DFT results

Y$_{2}$IrPdIn$_{4}$ (space group No. 38); r²SCAN; average partial charge on yttrium by Bader partitioning: 1.69 e; average partial charge on iridium by Bader partitioning: -1.75 e; average partial charge on palladium by Bader partitioning: -1.30 e; average partial charge on indium by Bader partitioning: -0.08 e
CsCuAlF$_{6}$ (space group No. 62); r²SCAN (remark: has imaginary modes); most imaginary phonon frequency: -45 1/cm; phonon cutoff frequency: 696 1/cm; highest zone-center longitudinal optical phonon frequency: 696 1/cm
MgSnGeCl$_{6}$ (space group No. 102); r²SCAN+rVV10; V$_{zz}$ at the Ge nucleus: -2.20 ×10²¹ V/m²; EFG asymmetry parameter η at the Ge site: 0.78; absolute value of the nuclear quadrupole coupling constant of germanium: 10.4 MHz; position of the highest-frequency peak in the germanium NQR spectrum: 1.65 MHz
PbF2 (space group Fm-3m), holes; r²SCAN + spin-orbit coupling; thermopower at 600 K for a doping level of 1e+18 cm⁻³: 916 μV/K; thermopower at 600 K for a doping level of 1e+19 cm⁻³: 717 μV/K; thermopower at 600 K for a doping level of 1e+20 cm⁻³: 519 μV/K; thermopower at 600 K for a doping level of 1e+21 cm⁻³: 319 μV/K
Sr$_{2}$O(CN$_{2}$) (space group No. 166), lithium-for-strontium substitution, growth conditions most conducive to defect formation; r²SCAN with HSE06 band edges (remark: further charges may be stable); formation energy ΔE$_{f}$ with the Fermi level at the center of the bandgap: 1.06 eV
InSeF (space group C2/m); r²SCAN + spin-orbit coupling; 900 K conductivity-to-relaxation-time ratio (undoped): 0.0013 ×10¹⁸ per Ω m s
Nb$_{2}$P$_{4}$O$_{15}$ (space group No. 4), sulfur-for-oxygen substitution, 2a site (0.16, 0.21, 0.32), most favorable growth conditions for the defect; r²SCAN with HSE06 band edges (remark: further charges may be stable); formation energy ΔE$_{f}$ with the Fermi level at the center of the bandgap: 0.14 eV
Ge$_{3}$Sn$_{4}$C$_{3}$ (space group No. 160), under an applied pressure of 5 GPa; PBEsol; density of states N(E) averaged over approximately E$_{F}$ ± 0.2 eV: 0.280 states/eV per atom
HgI$_{2}$/Sb$_{2}$Te$_{2}$Se bilayer; r²SCAN+rVV10 with HSE06 band edges; conduction band offset E$_{c}$(top layer) − E$_{c}$(bottom layer): 0.603 eV
Mg$_{2}$MnTi$_{3}$O$_{8}$ (space group No. 166); r²SCAN; shear modulus G: 66 GPa; Young's modulus of elasticity: 174 GPa
LaZn$_{2}$Ge$_{2}$ (space group No. 129); r²SCAN; E$_{form}$: -0.5 eV/atom
LaPd$_{3}$Ga$_{9}$ (space group No. 12); r²SCAN; ρλ along the worst axis: 18.7 ×10⁻¹⁶ Ω m²